Task: estimate the DFT-LDA result for CuNCO in Cmcm, no. 63.
Answer: unit-cell volume 188.3 Å³ and number of atoms in the cell 16

Q: What does MACE-MPA-0+D3(BJ) (machine-learned potential) give for m-Li₂ZrO₃?
A: The unit-cell volume is 242.0 Å³, the number of atoms in the cell is 24 and the volume per atom is 10.08 Å³.

Q: What does MACE-MPA-0 (machine-learned potential) give for K₂AuMnF₆ in Fm-3m, no. 225?
A: The unit cell volume (40 atoms) is 669.1 Å³.

Q: What does GGA-PBEsol give for Sr2Pt2InSi in P4mm?
A: The unit cell volume (Z = 1) is 146.7 Å³ and the volume per atom is 24.44 Å³.

Task: estimate the GGA-PBE result for η-Cu₂In in P6₃/mmc, no. 194.
Answer: cell volume (6 atoms) 93.32 Å³

Task: estimate the HSE result for MnSi₄ in Im-3m, no. 229 (remark: doubtful).
Answer: conventional cell volume (Z = 2) 153.6 Å³

Q: What does HSE06+D3 give for COTe in R3m?
A: The conventional cell volume (hexagonal axes, 9 atoms) is 272.0 Å³ and the volume per atom is 30.22 Å³.

Task: estimate the PBE+U result for Rb₃MgMn₂F₉ in P6₃/mmc, no. 194.
Answer: cell volume V (Z = 2) 475.2 Å³ and volume per atom 15.84 Å³

Task: estimate the GGA-PBEsol result for NaCl-type ZnS.
Answer: unit-cell volume 126.6 Å³, number of formula units Z 4 and volume per atom 15.82 Å³

Task: estimate the r²SCAN result for LiNb₈Rh₂₃ in P4/mmm, no. 123.
Answer: cell volume 461.4 Å³ and number of atoms in the cell 32

Q: What does r²SCAN give for TaFe₂Al₅ in I4/mmm, no. 139?
A: The volume of the conventional unit cell (Z = 2) is 225.1 Å³.

Task: estimate the SevenNet-l3i5 (machine-learned potential) result for Li₂Ce in Fd-3m, no. 227.
Answer: unit cell volume (24 atoms) 574.0 Å³

Q: What does r2SCAN+rVV10 give for KReP₂ in P6₃/mmc, no. 194?
A: The unit cell volume (Z = 2) is 151.7 Å³.

Task: estimate the GGA-PBE result for FeBC in P-6m2, no. 187.
Answer: volume of the unit cell 23.88 Å³ and number of formula units Z 1

Task: estimate the HSE12s+SOC result for Ag2ZrP2 in P-3m1.
Answer: unit cell volume (5 atoms) 92.65 Å³

Task: estimate the HSE result for Y7ScO12 in R-3.
Answer: unit-cell volume (hexagonal axes, Z = 3) 865.8 Å³ and volume per atom 14.43 Å³

Q: What does DFT-LDA give for VNb₂CN₂ in P-3m1, no. 164?
A: The cell volume V (6 atoms) is 60.09 Å³ and the volume per atom is 10.01 Å³.

Task: estimate the vdW-DF-cx result for α-ZrSi.
Answer: unit cell volume 140.1 Å³ and number of formula units Z 4

Q: What does PET-OMAD-S+D3(BJ) (machine-learned potential) give for chalcopyrite ZnGeSb₂?
A: The volume of the conventional unit cell (16 atoms) is 433.0 Å³.

Task: estimate the GGA-PBE result for Lu₄O₅S in P-3m1, no. 164.
Answer: cell volume V 143.0 Å³, number of formula units Z 1 and volume per atom 14.30 Å³

Q: What does HSE give for Ti₅Nb₄Ir in P4/mmm, no. 123 (remark: doubtful: it relaxed to a cell whose proportions differ from the given one's by over 8%)?
A: The unit cell volume (10 atoms) is 168.9 Å³.

Task: estimate the LC-ωPBE result for Al₅N₃O₃ in Pmm2, no. 25.
Answer: unit-cell volume (Z = 1) 123.0 Å³

Q: What does GGA-PBEsol give for Pt5PdCo6 in Immm?
A: The unit cell volume (Z = 2) is 309.7 Å³.

Q: What does r2SCAN+rVV10 give for TaBF₈ in P2₁, no. 4?
A: The unit-cell volume is 283.0 Å³ and the number of formula units Z is 2.

Task: estimate the r²SCAN result for MgInCl₃ in Pm-3m, no. 221.
Answer: unit cell volume 123.0 Å³ and number of formula units Z 1

Q: What does r²SCAN give for BaAgSi in P6₃/mmc, no. 194?
A: The volume of the unit cell (Z = 2) is 168.2 Å³.

Task: estimate the AM05 result for galena (PbS).
Answer: volume of the conventional unit cell 207.7 Å³ and number of formula units Z 4

Task: estimate the r²SCAN result for HfSn₂SiO₈ in Immm, no. 71.
Answer: cell volume (Z = 2) 266.9 Å³ and volume per atom 11.12 Å³

Q: What does vdW-DF-cx give for Al₃N₂P in I-4m2, no. 119?
A: The cell volume (12 atoms) is 159.2 Å³ and the volume per atom is 13.26 Å³.

Q: What does rigid-ion Morse (force field) give for Ca₄MgZnO₆ in C2/m, no. 12?
A: The conventional cell volume is 291.5 Å³ and the number of formula units Z is 2.

Task: estimate the GGA-PBEsol result for BaAuCd3 in I4mm.
Answer: volume of the unit cell 260.1 Å³ and number of formula units Z 2

Q: What does r2SCAN+rVV10 give for Rb₂Ag₂ThSe₄ in C2/m, no. 12?
A: The cell volume is 514.3 Å³ and the number of atoms in the cell is 18.